DFT results

Compound; Space group; Theory; Result
trigonal ZrSi5C4Ge2; #156; PET-MAD-S 1.6 (machine-learned potential); unit cell volume (12 atoms) 170.9 Å³
Pt4Pd3Al; I4/mmm; GGA-PBEsol; "unit cell volume 233.3 Å³; number of formula units Z 2"
tetragonal LuAu4; #87; r2SCAN meta-GGA; "cell volume (Z = 2) 185.4 Å³; volume per atom 18.54 Å³"
trigonal HfMoSe2Te2; #156; vdW-DF3-opt2; volume of the conventional unit cell (6 atoms) 149.2 Å³